| Compound | Symmetry | System | Functional | Result |
|---|---|---|---|---|
| BiIn2SbO8 | Cmmm | at 600 K | r²SCAN | 50% quantile of the κL-weighted phonon frequency distribution for a 100 nm grain size 96 cm⁻¹; 90% quantile of the κL-weighted phonon frequency distribution for a 100 nm grain size 246 cm⁻¹ |
| monoclinic La2Cl5 | P2_1/m, #11 | T = 600 K | r2SCAN+rVV10 | 50% quantile of the κL-weighted phonon frequency distribution for a 100 nm grain size 47 cm⁻¹; 90% quantile of the κL-weighted phonon frequency distribution for a 100 nm grain size 98 cm⁻¹ |
| tetragonal CuAlGeS4 | I-4, #82 | T = 600 K | r²SCAN | 50% quantile of the κL-weighted phonon frequency distribution for a 100 nm grain size 53 cm⁻¹; 90% quantile of the κL-weighted phonon frequency distribution for a 100 nm grain size 81 cm⁻¹ |
| rhombohedral Ca2NBr | R-3m, #166 | T = 300 K | r²SCAN | 50% quantile of the κL-weighted phonon frequency distribution for a 100 nm grain size 102 cm⁻¹; 90% quantile of the κL-weighted phonon frequency distribution for a 100 nm grain size 243 cm⁻¹ |
| NaPr(SeO4)2 | P-1 | at 300 K | r²SCAN | 50% quantile of the κL-weighted phonon frequency distribution for a 100 nm grain size 49 cm⁻¹ |
| triclinic Sr4HfZr3O12 | P-1, #2 | T = 300 K | r²SCAN | 50% quantile of the κL-weighted phonon frequency distribution for a 100 nm grain size 79 cm⁻¹; 90% quantile of the κL-weighted phonon frequency distribution for a 100 nm grain size 328 cm⁻¹ |
| monoclinic Sc2(SeO3)2(SeO4) | P2_1/c, #14 | T = 300 K | r²SCAN | 50% quantile of the κL-weighted phonon frequency distribution for a 100 nm grain size 52 cm⁻¹; 90% quantile of the κL-weighted phonon frequency distribution for a 100 nm grain size 671 cm⁻¹ |
| monoclinic Li3SbO4 | P2/c, #13 | T = 300 K | r²SCAN | 50% quantile of the κL-weighted phonon frequency distribution for a 100 nm grain size 78 cm⁻¹; 90% quantile of the κL-weighted phonon frequency distribution for a 100 nm grain size 287 cm⁻¹ |
| tetragonal Tl2MnSnTe4 | I-42m, #121 | T = 300 K | r2SCAN+rVV10 | 50% quantile of the κL-weighted phonon frequency distribution for a 100 nm grain size 34 cm⁻¹; 90% quantile of the κL-weighted phonon frequency distribution for a 100 nm grain size 174 cm⁻¹ |
| monoclinic Cu2HgSnTe3Se | Cm, #8 | T = 300 K | r2SCAN+rVV10 | 50% quantile of the κL-weighted phonon frequency distribution for a 100 nm grain size 40 cm⁻¹; 90% quantile of the κL-weighted phonon frequency distribution for a 100 nm grain size 83 cm⁻¹ |
| orthorhombic SmMnO3 | - | T = 600 K | r2SCAN+U | 50% quantile of the κL-weighted phonon frequency distribution for a 100 nm grain size 75 cm⁻¹; 90% quantile of the κL-weighted phonon frequency distribution for a 100 nm grain size 422 cm⁻¹ |
| monoclinic LaAs2P3 | P2_1/m, #11 | T = 300 K | r²SCAN | 50% quantile of the κL-weighted phonon frequency distribution for a 100 nm grain size 66 cm⁻¹; 90% quantile of the κL-weighted phonon frequency distribution for a 100 nm grain size 215 cm⁻¹ |
| tetragonal CrSnVO6 | P4_2nm, #102 | T = 300 K | r2SCAN+U | 50% quantile of the κL-weighted phonon frequency distribution for a 100 nm grain size 109 cm⁻¹; 90% quantile of the κL-weighted phonon frequency distribution for a 100 nm grain size 290 cm⁻¹ |
| CdVO3 | Pnma | at 300 K | r2SCAN+U | 50% quantile of the κL-weighted phonon frequency distribution for a 100 nm grain size 66 cm⁻¹; 90% quantile of the κL-weighted phonon frequency distribution for a 100 nm grain size 451 cm⁻¹ |
| W3MoTe2Se6 | P-6m2 | at 600 K | r2SCAN+rVV10 | 50% quantile of the κL-weighted phonon frequency distribution for a 100 nm grain size 76 cm⁻¹; 90% quantile of the κL-weighted phonon frequency distribution for a 100 nm grain size 120 cm⁻¹ |
| infinite-layer SrFeO2 | - | T = 600 K | r2SCAN+U | 50% quantile of the κL-weighted phonon frequency distribution for a 100 nm grain size 124 cm⁻¹; 90% quantile of the κL-weighted phonon frequency distribution for a 100 nm grain size 391 cm⁻¹ |
| Ba2Mg2B2TeO10 | Cmce | at 300 K | r²SCAN | 50% quantile of the κL-weighted phonon frequency distribution for a 100 nm grain size 79 cm⁻¹; 90% quantile of the κL-weighted phonon frequency distribution for a 100 nm grain size 292 cm⁻¹ |
| SrMnN2 | P21/c | at 600 K | r²SCAN | 50% quantile of the κL-weighted phonon frequency distribution for a 100 nm grain size 61 cm⁻¹; 90% quantile of the κL-weighted phonon frequency distribution for a 100 nm grain size 256 cm⁻¹ |
| cubic Sr3LaP3 | P2_13, #198 | T = 300 K | r2SCAN+rVV10 | 50% quantile of the κL-weighted phonon frequency distribution for a 100 nm grain size 44 cm⁻¹; 90% quantile of the κL-weighted phonon frequency distribution for a 100 nm grain size 122 cm⁻¹ |
| ZnCr2Te4 | Fd-3m | at 600 K | r2SCAN+rVV10 | 50% quantile of the κL-weighted phonon frequency distribution for a 100 nm grain size 48 cm⁻¹; 90% quantile of the κL-weighted phonon frequency distribution for a 100 nm grain size 89 cm⁻¹ |
| Al2Te5 | C2/m | at 600 K | r2SCAN+rVV10 | 50% quantile of the κL-weighted phonon frequency distribution for a 100 nm grain size 45 cm⁻¹; 90% quantile of the κL-weighted phonon frequency distribution for a 100 nm grain size 119 cm⁻¹ |
| BiInS | C2/m | at 600 K | r2SCAN+rVV10 | 50% quantile of the κL-weighted phonon frequency distribution for a 100 nm grain size 32 cm⁻¹; 90% quantile of the κL-weighted phonon frequency distribution for a 100 nm grain size 89 cm⁻¹ |
| monoclinic Mg5CdS6 | C2/m, #12 | T = 600 K | r²SCAN | 50% quantile of the κL-weighted phonon frequency distribution for a 100 nm grain size 122 cm⁻¹; 90% quantile of the κL-weighted phonon frequency distribution for a 100 nm grain size 259 cm⁻¹ |
| ScCl3 | R-3 | at 600 K | r2SCAN+rVV10 | 50% quantile of the κL-weighted phonon frequency distribution for a 100 nm grain size 51 cm⁻¹; 90% quantile of the κL-weighted phonon frequency distribution for a 100 nm grain size 143 cm⁻¹ |
| tetragonal GaCrTeO6 | P4_2nm, #102 | T = 600 K | r2SCAN+U | 50% quantile of the κL-weighted phonon frequency distribution for a 100 nm grain size 119 cm⁻¹; 90% quantile of the κL-weighted phonon frequency distribution for a 100 nm grain size 257 cm⁻¹ |
| La2Pd2AsPO2 | P4mm | at 600 K | r²SCAN | 50% quantile of the κL-weighted phonon frequency distribution for a 100 nm grain size 70 cm⁻¹; 90% quantile of the κL-weighted phonon frequency distribution for a 100 nm grain size 356 cm⁻¹ |
| orthorhombic MnSnSb2O8 | Cmmm, #65 | T = 300 K | r2SCAN+U | 50% quantile of the κL-weighted phonon frequency distribution for a 100 nm grain size 119 cm⁻¹; 90% quantile of the κL-weighted phonon frequency distribution for a 100 nm grain size 267 cm⁻¹ |
| monoclinic Na2Y2O(BO3)2 | P2_1/c, #14 | T = 300 K | r²SCAN | 90% quantile of the κL-weighted phonon frequency distribution for a 100 nm grain size 246 cm⁻¹ |
| SrPo | Fm-3m | at 300 K | r2SCAN+rVV10 | 50% quantile of the κL-weighted phonon frequency distribution for a 100 nm grain size 49 cm⁻¹; 90% quantile of the κL-weighted phonon frequency distribution for a 100 nm grain size 71 cm⁻¹ |
| M'-TmTaO4 | - | T = 600 K | r²SCAN | 50% quantile of the κL-weighted phonon frequency distribution for a 100 nm grain size 84 cm⁻¹; 90% quantile of the κL-weighted phonon frequency distribution for a 100 nm grain size 477 cm⁻¹ |
| trigonal Ca2MgS3 | P-3m1, #164 | T = 600 K | r²SCAN | 50% quantile of the κL-weighted phonon frequency distribution for a 100 nm grain size 130 cm⁻¹; 90% quantile of the κL-weighted phonon frequency distribution for a 100 nm grain size 246 cm⁻¹ |
| trigonal Al2WO6 | P-31m, #162 | T = 600 K | r²SCAN | 50% quantile of the κL-weighted phonon frequency distribution for a 100 nm grain size 139 cm⁻¹; 90% quantile of the κL-weighted phonon frequency distribution for a 100 nm grain size 470 cm⁻¹ |